DFT results

Q: What does HSE06 give for the (V_Si + Al_Si) complex in diamond cubic Si (space group Fd-3m) (remark: shallow levels aren't counted)?
A: The highest stable charge state is 1 e and the min. stable charge state is -2 e.

Task: estimate the r2SCAN result for ZrCuSiAs-type LaMnAsO.
Answer: mean net atomic charge of La from Bader analysis 2.02 e, mean net atomic charge of Mn from Bader analysis 0.76 e, mean net atomic charge of As from Bader analysis -1.43 e and mean net atomic charge of O from Bader analysis -1.35 e

Q: What does r2SCAN+rVV10 give for barite-type KClO4?
A: The incompressibility is 26 GPa.
Measurements on it find a bulk modulus of 19.3 GPa.

Task: estimate the r2SCAN result for Ba5Ru2O9Cl2 (space group P63/mmc).
Answer: incompressibility 56 GPa

Task: estimate the r2SCAN result for Ba3Si4 (space group Immm).
Answer: ρ × λ (worst axis) 55.3 ×10⁻¹⁶ Ω m²

Q: What does r2SCAN give for LaMg9Al3 (space group C2/m)?
A: The reflectivity at 450 nm is 74 %, the reflectivity at 550 nm is 77 %, the reflectivity at 633 nm is 77 % and the reflectivity at 650 nm is 77 %.

Q: What does r2SCAN give for the point defect O_i^× in W2P3 (space group C2/m) (30-atom cell, W-rich)?
A: The E_f is 0.4 eV.

Task: estimate the r2SCAN result for the (1 1 2) facet of YbCuGa3 (space group C2/m) (Cu termination above Ga).
Answer: E_surf 1.0 J/m²

Q: What does r2SCAN+U give for ZnCr2PaO8 (space group F222)?
A: The heat of formation is -2.3 eV atom⁻¹.

Task: estimate the r2SCAN+rVV10 result for Ba2InN (space group Cmcm).
Answer: cell volume per atom 30 A^3/atom

Q: What does r2SCAN give for Y2Au3Ga5 (space group P-4m2)?
A: The nearest-neighbour bond length d(Au–Ga) is 2.46 Å, the Ga–Ga nearest-neighbor distance is 2.59 Å and the nearest-neighbour bond length d(Y–Ga) is 3.17 Å.

Task: estimate the r2SCAN+rVV10 result for bismite-type Bi2O3(010) with a CoAl(110) overlayer (remark: the interface didn't stay intact).
Answer: separation between the metal and substrate slabs 1.15 Å